First-principles data

[HISS] Hg3Zn2S4Te [No. 160]: volume of the unit cell (hexagonal axes) = 742.1 Å³, number of atoms in the cell = 30
[r2SCAN] Sc3Co3RuPd2In3 [Imm2]: cell volume V (24 atoms) = 391.2 Å³
[PBE] MgNb2B5 [No. 63]: cell volume (Z = 4) = 314.9 Å³
[r²SCAN+rVV10] CsTh2Se6 [No. 71]: volume of the conventional unit cell (18 atoms) = 551.0 Å³
[r2SCAN] MgBeF4 [No. 88]: volume of the conventional unit cell (24 atoms) = 216.5 Å³
[HSE06] gamma-Mo4O11 [No. 62]: volume of the unit cell (Z = 4) = 903.0 Å³
[r2SCAN] LiAgSe [No. 70]: unit cell volume = 947.0 Å³, number of atoms in the cell = 48
[PBE+U] ScFeO3 [No. 9]: unit cell volume = 685.8 Å³, number of atoms in the cell = 60
[non-SCC DFTB (tight binding)] orthorhombic tridymite (silica) [No. 20]: cell volume V (24 atoms) = 333.7 Å³
[r²SCAN+U] NaFe4In2SbO12 [Pmna]: unit cell volume = 468.8 Å³, number of formula units Z = 2
[r²SCAN+D4] Ga2(NH2)Cl4 [No. 1]: unit cell volume (18 atoms) = 358.7 Å³
[r²SCAN+rVV10] Rb2Hg3Sn2F12 [No. 12]: unit-cell volume = 644.1 Å³, number of formula units Z = 2, volume per atom = 16.95 Å³
[SevenNet-l3i5 (machine-learned potential)] SrGa2As2 [No. 166]: cell volume V (hexagonal axes) = 380.2 Å³, number of formula units Z = 3
[r²SCAN+rVV10] K6Ga13Ge13As8 [F-43m]: volume of the unit cell (160 atoms) = 3733 Å³
[r2SCAN] GeIrF6 [No. 148]: unit cell volume (hexagonal axes, 24 atoms) = 308.0 Å³
[r2SCAN] Si3As4 [No. 121]: conventional cell volume (14 atoms) = 305.6 Å³
[r2SCAN] La2Co4Ge3Sb [No. 99]: cell volume V (Z = 1) = 181.9 Å³, volume per atom = 18.19 Å³
[r²SCAN+rVV10] Ga4SnSb2S [I-42m]: cell volume (16 atoms) = 424.8 Å³
[r2SCAN] Au [Fm-3m]: unit-cell volume (4 atoms) = 70.25 Å³
[MACE-MPA-0 (machine-learned potential)] La2PbSnO6 [No. 148]: unit cell volume (hexagonal axes, 30 atoms) = 501.2 Å³
[r2SCAN] PbGe2 [No. 12]: cell volume (12 atoms) = 340.8 Å³
[SevenNet-l3i5 (machine-learned potential)] TiTa7 [No. 123]: conventional cell volume = 145.0 Å³, number of formula units Z = 1
[TM] BaCuSn2Ge [I4mm]: cell volume V = 238.7 Å³, number of atoms in the cell = 10
[r2SCAN] BaPdPtAl2 [No. 129]: unit-cell volume (10 atoms) = 211.0 Å³